DFT results

compound, symmetry, system, method, result
C12H14Cl2N2O8, P-1, at 1.5 GPa, G0W0+BSE, lowest direct exciton binding energy 1.104 eV; excitation energy of the lowest-lying bright excitonic state 5.061 eV; 589 nm refractive index with excitonic contributions included 1.687
Sr3Pd4Ge4, Immm, -, r2SCAN meta-GGA, phonon energy ħω below which 50% of the resistivity ρ(77 K) arises 7.8 meV
ordered Cd0.5Zn0.5O, P3m1, at 300 kelvin, r2SCAN meta-GGA, κ_L ∥ a (within one 100 nm grain) 9.1 W/(m K); phonon thermal conductivity in the b direction inside one 100 nm grain 9.1 W/(m K); phonon thermal conductivity in the c direction inside one 100 nm grain 6.0 W/(m K)
Sc2GeAs, Cmcm, -, r2SCAN meta-GGA, volume per atom 19.9 Å³ per atom